Calculated properties

| Formula | Space group | Case | Theory | Result |
|---|---|---|---|---|
| Cu3AsS2.5Se1.5 | I-42m | random-alloy phase | HSE06 | calculated E_g (direct) 0.45 eV |
| cubic WSc2N4 | Fd-3m | - | r2SCAN | calculated E_g (direct) 1.27 eV |
| vacancy-ordered double perovskite cesium hafnium bromide | Fm-3m | - | HSE06 | calculated E_g (direct) 4.39 eV; calculated SOC-corrected band gap 4.22 eV; calculated direct gap E_g,dir with spin-orbit coupling included 4.22 eV |
| SiBr2 | C2/c | - | r2SCAN+rVV10 | calculated E_g (direct) 2.61 eV |